Computed values

r2SCAN+rVV10 run on monoclinic Cu₂Sb₂Se₅ (C2/m, #12) finished: bulk modulus K = 34 GPa
r2SCAN+rVV10 run on cubic gold bismuth antimonide AuBiSb (P2₁3, #198) finished: λ_dip (reflectance) = 490 nm, dip reflectivity R_dip = 64 %